Computed values

r2SCAN with HSE06 band edges run on O6SnTa2 [C2/c, No. 15], F substituting for O, site 8f at 0.07 0.08 0.59 (remark: further charges may be stable) finished: N_unpaired (q = +1) = 0.00, N_unpaired (q = 0) = 1
r2SCAN with HSE06 band edges run on sodium ditellurite [C2/c, No. 15], Mg substituting for Na, site 8f at 0.05 0.02 0.41 finished: N_unpaired (q = +1) = 0.00, N_unpaired (q = 0) = 1, N_unpaired (q = -1) = 0.00
r2SCAN with HSE06 band edges run on BCu2InSe4 [I-4, No. 82], Se on the In site finished: N_unpaired (q = +1) = 0.00, N_unpaired (q = 0) = 1, N_unpaired (q = -1) = 0.00, N_unpaired (q = -2) = 1
r2SCAN with HSE06 band edges run on P4ON6 [Pnnm], Cl on O's site finished: N_unpaired (q = +1) = 0.00, N_unpaired (q = 0) = 1, N_unpaired (q = -1) = 0.00
r2SCAN with HSE06 band edges run on BaCaGa4O8 [Imm2, No. 44], Li substituting for Ca finished: N_unpaired (q = +1) = 0.00, N_unpaired (q = 0) = 1, N_unpaired (q = -1) = 0.00
r2SCAN with HSE06 band edges run on SSeZn2 [R3m, No. 160], S self-interstitial finished: N_unpaired (q = +1) = 1, N_unpaired (q = 0) = 0.00
r2SCAN+rVV10 with HSE06 band edges run on HgMg3Se4 [P-43m, No. 215], Li substituting for Hg (remark: further charges may be stable) finished: N_unpaired (q = 0) = 1, N_unpaired (q = -1) = 0.00
r2SCAN with HSE06 band edges run on Ca6HfO8 [Fm-3m, No. 225], O vacancy, site 24e at 0.22 0 0 (remark: further charges may be stable) finished: N_unpaired (q = +2) = 0.00, N_unpaired (q = +1) = 1, N_unpaired (q = 0) = 0.00
r2SCAN+rVV10 with HSE06 band edges run on C12H12Br2CdN2O2 [P-1], H vacancy, site 2i at 0.39 0.61 0.15 finished: N_unpaired (q = +1) = 0.00, N_unpaired (q = 0) = 1
r2SCAN+rVV10 with HSE06 band edges run on GeSe3Si [C2/m, No. 12], Se on the Si site (remark: further charges may be stable) finished: N_unpaired (q = 0) = 0.00, N_unpaired (q = -1) = 1, N_unpaired (q = -2) = 0.00
r2SCAN with HSE06 band edges run on Cu2HgO4 [I41/a, No. 88], N substituting for O finished: N_unpaired (q = +1) = 0.00, N_unpaired (q = 0) = 1, N_unpaired (q = -1) = 0.00
r2SCAN with HSE06 band edges run on Cu2O4W [P-1, No. 2], F substituting for O, site 2i at 0.49 0.45 0.66 finished: N_unpaired (q = +1) = 0.00, N_unpaired (q = 0) = 1, N_unpaired (q = -1) = 0.00